When Al$_{2}$TaTi$_{3}$N$_{2}$ in P$\bar{3}$m1, no. 164 (-1.5% axial strain along [11$\bar{2}$0] at fixed cross-section) is calculated with r²SCAN, the average nearest-neighbor distance ⟨d$_{NN}$⟩ is 2.274 Å, the minimum first-shell distance around Al is 2.801 Å and the longest Al–neighbour distance in the first coordination sphere is 2.960 Å.
We ran r2SCAN with spin–orbit coupling on p-type carriers in Sn$_{2}$Cd$_{2}$Sb$_{3}$As in C2, no. 5 (remark: The undoped crystal's own electrons and holes change the coefficient by 10 μV/K or more up to 10¹⁹ per cm³ at 300 K, up to 10¹⁹ at 600 K and up to 10²⁰ at 900 K, and the second set's often at heavier doping and lower temperature too. Those values, of which some even have their sign reversed, hang on the gap, and on giving electrons and holes the same relaxation time. r2SCAN usually makes a gap too narrow. HSE06 gives these bands a gap of 0.04 eV) and found that its thermopower at 600 K for a doping level of 1e+18 cm⁻³ is -54 μV K⁻¹, its thermopower at 600 K for a doping level of 1e+19 cm⁻³ is 117 μV K⁻¹, its thermopower at 600 K for a doping level of 1e+20 cm⁻³ is 141 μV K⁻¹ and its thermopower at 600 K for a doping level of 1e+21 cm⁻³ is 59 μV K⁻¹.
When Al$_{2}$GaSc$_{3}$N$_{6}$ in P3m1, no. 156 is calculated with GW (G0W0 from PBEsol), the calculated lowest direct bandgap is 4.326 eV.
We ran SevenNet-0 (machine-learned potential) on Pb2KCuS2F2 in P-4m2 and found that its atomic volume is 20.9 A^3/atom.
When HgCu$_{2}$SiSe$_{4}$ in I$\bar{4}$2m, no. 121 is calculated with r²SCAN, the atomic volume is 22.5 A^3/atom.
We ran PBEsol on Ru$_{4}$MoV$_{5}$ in P4/mmm, no. 123 and found that its atomic volume is 13.3 A^3/atom.
When the PdAs$_{2}$/InAlP$_{2}$(001) interface is calculated with r²SCAN, the interfacial energy per unit area (γ$_{int}$) is 0.88 J/m^2.
We ran r²SCAN on TiZr$_{2}$N in Immm, no. 71 and found that its bulk resistivity times mean free path along the axis where the product is largest is 24.9 ×10⁻¹⁶ Ω m².
We ran r2SCAN+rVV10 shifted to the HSE06 gap on PuCa$_{2}$Cs$_{3}$Cl$_{9}$ in P$\bar{3}$m1, no. 164 and found that its n(E ⊥ c) at 589 nm is 1.70 and its refractive index n in the crystallographic c direction at λ = 589 nm is 1.77.
When ilmenite-type VCuO$_{3}$ in R$\bar{3}$, no. 148 is calculated with PBEsol, the formation enthalpy is -1.81 eV per atom.
When crystalline OsPt on an Al$_{2}$O$_{3}$ substrate, interfacial oxygen 2 nm⁻² is calculated with r2SCAN with HSE06 band edges (remark: a learned potential made the glass; doubtful), the Schottky barrier to the valence band is 3.16 eV.
We ran r2SCAN with HSE06 band edges on C on O's site in CaCrO4 in I41/amd (in the growth that favours it most) (remark: further charges may be stable) and found that its E$_{f}$(q = +2, E$_{F}$ = E$_{VBM}$) is 2.96 eV, its E$_{f}$(q = +1, E$_{F}$ = E$_{VBM}$) is 4.74 eV and its E$_{f}$(q = -2, E$_{F}$ = E$_{VBM}$) is 16.16 eV.
We ran HSE06 with spin–orbit coupling on p-type carriers in chalcopyrite MgGeSb$_{2}$ and found that its maximum power factor per unit relaxation time (PF/τ) at 300 K is 4.5 ×10¹⁰ W/(m K² s), its maximum power factor per unit relaxation time (PF/τ) at 600 K is 14 ×10¹⁰ W/(m K² s) and its maximum power factor per unit relaxation time (PF/τ) at 900 K is 26 ×10¹⁰ W/(m K² s).
When W$_{2}$Zn$_{2}$SrRa$_{3}$O$_{12}$ in R3m, no. 160 is calculated with r²SCAN, the convex hull distance ΔE$_{hull}$ is 31 meV atom⁻¹, the cohesive energy is 5.58 eV per atom, the volumetric mass density is 8.85 g/cm3 and the DFT+SOC formation energy is -2.614 eV per atom.
We ran r²SCAN on SnCa$_{2}$O$_{4}$ in Pbam, no. 55 and found that its Fröhlich polaron constant α of conduction electrons is 1.70, its E$_{b}$ (electron polaron) is 117 meV, its effective mass of the electron polaron is 0.54 m_0 and its average longitudinal optical (LO) phonon energy is 67 meV.
When BiAs3 in R-3m is calculated with r2SCAN+rVV10, the EFG tensor eigenvalue V$_{zz}$ for Bi is -2.01 ×10²¹ V/m², the asymmetry parameter of the electric field gradient at Bi is 0.00, the absolute value of the nuclear quadrupole coupling constant of bismuth is 20.5 MHz, the Bi NQR frequency ν$_{NQR}$ (highest line) is 3.41 MHz, the EFG tensor eigenvalue V$_{zz}$ for As is -7.70 ×10²¹ V/m² and the asymmetry parameter of the electric field gradient at As is 0.94.
We ran HSE06 with spin–orbit coupling on electrons in the conduction band of brannerite-type V$_{2}$MgO$_{6}$ and found that its thermopower at 600 K for a doping level of 1e+18 cm⁻³ is -837 μV K⁻¹, its thermopower at 600 K for a doping level of 1e+19 cm⁻³ is -639 μV K⁻¹, its thermopower at 600 K for a doping level of 1e+20 cm⁻³ is -441 μV K⁻¹ and its thermopower at 600 K for a doping level of 1e+21 cm⁻³ is -246 μV K⁻¹.
We ran PBEsol on In$_{5}$As$_{2}$P$_{2}$Sb in P1, no. 1 (P1 configuration, 44% heteroatomic pairs) and found that its E$_{rel}$ (reference: P1 ordering, 67% unlike pairs) is 1.692 meV atom⁻¹.
When the 99Ru Mössbauer spectrum of CaSc3Ru2 in P4/mmm is calculated with r²SCAN, the δ(Ru) relative to metallic Ru is -0.08 mm/s, the Ru quadrupole interaction eQV_zz is 0.24 mm/s, the EFG tensor eigenvalue V$_{zz}$ for Ru is 3.15 ×10²¹ V/m² and the asymmetry parameter of the electric field gradient at Ru is 0.00.
We ran r²SCAN on ZnNiMgSc in F$\bar{4}$3m, no. 216 and found that its elastic stiffness C11 is 127 GPa, its elastic stiffness C12 is 71.0 GPa and its elastic stiffness C44 is 62.4 GPa.
We ran r²SCAN on PbGeP$_{2}$ in I$\bar{4}$2d, no. 122 (remark: doubtful: the gap is so narrow that the bands may be crossed or inverted) and found that its calculated lowest direct bandgap is 0.253 eV.
When Ga$_{3}$AlS$_{2}$Se$_{4}$ in Cm, no. 8 is calculated with PET-MAD-S 1.6 (machine-learned potential), the lowest zone-center optical phonon frequency (negative if imaginary) is 58.82 cm-1.
We ran r²SCAN on YSc5Au6 in Immm and found that its formation enthalpy is -0.86 eV per atom.
When TaZrHf$_{2}$Si$_{2}$ in Fmm2, no. 42 is calculated with MACE-MPA-0 (machine-learned potential), the isotropic shear modulus μ (Hill approximation) is 83.80 GPa, the Young's modulus (Voigt–Reuss–Hill average) is 213.1 GPa, the VRH Poisson's ratio is 0.272, the aggregate compressional wave velocity V$_{P}$ is 5.064 km s⁻¹, the aggregate shear-wave velocity V$_{S}$ is 2.835 km s⁻¹ and the Debye temperature from elastic wave velocities is 357.2 K.